Formula	Theory	Interface separation energy [J m⁻²]	Closest atomic contact across the interface [Å]	Interface dipole (ID) [eV]
trigonal CaCd2As2(0001)/hexagonal MoS2(0001) interface	r²SCAN+rVV10	0.52	2.76	-0.96